formula	symmetry	functional	electronic DOS at the Fermi energy [per eV per atom]
La2Zn6In	P-3m1, trigonal	DFT-r2SCAN	0.54
dimanganese arsenide	Pm, monoclinic	DFT-r2SCAN	0.49